Compound, Symmetry, Theory, Remark, ω_max(Γ) [cm^-1]
La₅Ti₂O₁₂, C2/m, r²SCAN, has imaginary modes; without LO-TO splitting, 637
TiNbMoCu, F4̄3m, BEEF-vdW, without LO-TO splitting, 231